When LiAgAl2TiSi3O12 [P21] is calculated with DFT-r2SCAN, the volume of the conventional unit cell is 446.0 Å³ and the number of atoms in the cell is 40.
When MgAu₃ [P6₃/mmc] is calculated with DFT-r2SCAN, the volume of the conventional unit cell is 138.4 Å³ and the number of atoms in the cell is 8.